Calculations on tetragonal Ni₄RhPt₄ (I4/mmm) with r²SCAN yield a magnetic moment of 0.71 μB/atom.

Calculations on trigonal HfTaSnC (P3̄m1) with r²SCAN yield a shear modulus G of 93.4 GPa, a Young's modulus (Y) of 235 GPa, a Poisson ratio of 0.26, a ρ of 12.4 g/cc, a B of 161 GPa and a universal elastic anisotropy index of 0.19.

With r2SCAN+rVV10, we obtain for monoclinic Ba₂HOAt (C2/m) (temp. 600 K) an ω at 50% κ_ph accumulation of 39 cm⁻¹ and an ω at 90% κ_ph accumulation of 332 cm⁻¹.

With r²SCAN, we obtain for orthorhombic CaCu₂Ga₅ (Immm) an elastic stiffness C44 of 40.9 GPa, an elastic stiffness C55 of 31.9 GPa and an elastic stiffness C66 of 46.4 GPa.